Simulation summary

Compound, Symmetry, Theory, Spin magnetisation [T]
NiCr2S4, "Fd-3m, no. 227", r2SCAN + SOC, 0.40
Ta2Co12P7, "P-6, no. 174", r2SCAN + SOC, 0.46
Zr2MnAu, P4/mmm, r2SCAN + SOC, 0.28
Heusler Fe2TiGa, -, r2SCAN + SOC, 0.80